Computed values

monoclinic Cu$_6$HfTaTe$_7$I [No. 8] by r²SCAN+rVV10 => total magnetic moment per formula unit 0.00 μB
orthorhombic Cd$_3$ZnTe$_4$ [No. 31] by r²SCAN+rVV10 => net magnetic moment 0.00 μB per formula unit